Simulation summary

| compound | space group | theory | result |
|---|---|---|---|
| VWIr<sub>6</sub> | P-6m2 | r²SCAN | bulk modulus 366 GPa |
| orthorhombic Cr<sub>3</sub>C<sub>2</sub> | - | r²SCAN | permittivity at 633 nm (ε1) 8.3; permittivity at 633 nm (ε2) 30 |